According to PBE+D3(BJ), hexagonal Zn2PF (space group P-6m2, no. 187) has a volume of the unit cell (4 atoms) of 66.93 Å³ and a volume per atom of 16.73 Å³.
At the r²SCAN+rVV10 level, tetragonal silver mercury gold iodide (AgHgAuI4) (space group I-4, no. 82) shows a volume of the unit cell of 500.6 Å³ and a number of atoms in the cell of 14.
At the r²SCAN+rVV10 level, Fe5S8 (space group P4332) shows a volume of the unit cell (Z = 4) of 932.9 Å³.
At the r²SCAN+rVV10 level, tetragonal BiLuO2I2 (space group P4mm, no. 99) shows a volume of the unit cell (6 atoms) of 142.1 Å³ and a volume per atom of 23.69 Å³.
According to r2SCAN, cubic CuInRbKCl6 (space group F-43m, no. 216) has a volume of the unit cell (Z = 4) of 1019 Å³.
According to r2SCAN, rhombohedral LaPd4GaAl2 intermetallic (space group R-3m, no. 166) has a volume of the unit cell (hexagonal axes, Z = 3) of 427.0 Å³.
According to MACE-MPA-0 (machine-learned potential), orthorhombic CeLaZn4 intermetallic (space group Imm2, no. 44) has a volume of the unit cell of 263.4 Å³, a number of formula units Z of 2 and a volume per atom of 21.95 Å³.
According to BEEF-vdW, hexagonal potassium gallium silicide (KGaSi) (space group P6_3/mmc, no. 194) has a volume of the unit cell of 169.5 Å³ and a number of formula units Z of 2.
According to LDA, tetragonal neptunium gold germanide (NpAu2Ge2) (space group I4/mmm, no. 139) (remark: not the ground state) has a volume of the unit cell (10 atoms) of 187.5 Å³.
At the PW91 level, cubic rubidium bismuth oxide (RbBiO3) (space group Pm-3m, no. 221) shows a volume of the unit cell (5 atoms) of 80.72 Å³ and a volume per atom of 16.14 Å³.
According to PBE, PdAuBi4Sb4 (space group C222) has a volume of the unit cell of 575.4 Å³ and a number of formula units Z of 2.
At the r²SCAN+rVV10 level, orthorhombic Ga5Al2N4As3 (space group Imm2, no. 44) shows a volume of the unit cell of 429.0 Å³, a number of atoms in the cell of 28 and a volume per atom of 15.32 Å³.